{"compound": "As2Ba3Sb", "space_group": "P-62m", "system": "-3.6% (10-10) biaxial strain, out-of-plane dimension fixed", "method": "DFT-PBEsol", "remark": "doubtful: two programs disagree under PBEsol", "E_strain [meV per atom]": 25.02}
{"compound": "cubic GeO3Sr", "system": "(110) slab, top layer half a layer of O, then SrGeO, from the bulk band edges", "method": "DFT-HSE06", "surface electron affinity (EA) [eV]": 6.12}
{"compound": "Hf3ZrAl2", "space_group": "Fmm2", "method": "DFT-r2SCAN", "Hf 5d PDOS at EF (states/eV/Hf atom)": 0.98, "Zr 4d PDOS at EF (states/eV/Zr atom)": 0.95, "Al 3p PDOS at EF (states/eV/Al atom)": 0.46}
{"compound": "AsGa2In2P2Sb", "space_group": "P2", "system": "+2% (100) biaxial strain, out-of-plane dimension fixed", "method": "DFT-PBEsol", "min. optical phonon freq. at Γ (imag. as negative) [cm-1]": 55.14}
{"compound": "Bi4In3Sn", "space_group": "C2/m", "method": "r2SCAN+rVV10", "In 5s PDOS at EF (states/eV/In atom)": 0.12, "In 5p PDOS at EF (states/eV/In atom)": 0.24, "Sn 5s PDOS at EF (states/eV/Sn atom)": 0.089, "Sn 5p PDOS at EF (states/eV/Sn atom)": 0.34, "Bi 6s PDOS at EF (states/eV/Bi atom)": 0.031, "Bi 6p PDOS at EF (states/eV/Bi atom)": 0.50}
{"compound": "ordered Ge0.25Si0.75", "space_group": "P-4m2", "system": "N(Ge) defect", "method": "r2SCAN with HSE06 band edges", "(+1/0) donor level above the valence band [eV]": 0.23, "(+1/0) donor level below the conduction band [eV]": 0.69, "(0/−1) acceptor level above the valence band [eV]": 0.81, "(0/−1) acceptor level below the conduction band [eV]": 0.11}
{"compound": "AsGa3InPSb2", "space_group": "Pm", "method": "DFT-PBEsol", "mean atomic volume [A^3/atom]": 26.1}
{"compound": "AuCoLa2N", "space_group": "P4/mmm", "method": "DFT-r2SCAN", "mean atomic volume [A^3/atom]": 20.5}